Calculated properties

| crystal | symmetry | system | functional | magnetic moment [μB per atom] |
|---|---|---|---|---|
| BaIr2GaAl | P4/nmm | - | r2SCAN+rVV10 | 0.00 |
| rubidium chromium iodide (RbCrI₃) | No. 12 | (100) slab, 6.8 Å thick | r2SCAN+rVV10 | 0.80 |